Calculated properties

r2SCAN+U gives MnMgGe2O6 [C2/c, #15] (temp. 300 K) a grain-interior phonon thermal conductivity parallel to a at 100 nm grain size of 4.3 W/m·K, a lattice contribution to the thermal conductivity along b within one grain of size 100 nm of 3.5 W/m·K and an intragranular κ_lat along the c axis (grain size 100 nm) of 6.4 W/m·K.
DFT-r2SCAN gives MnSr2N3 [Cmce, #64] (temp. 300 K) a grain-interior phonon thermal conductivity parallel to a at 100 nm grain size of 3.2 W/m·K, a lattice contribution to the thermal conductivity along b within one grain of size 100 nm of 2.1 W/m·K and an intragranular κ_lat along the c axis (grain size 100 nm) of 2.7 W/m·K.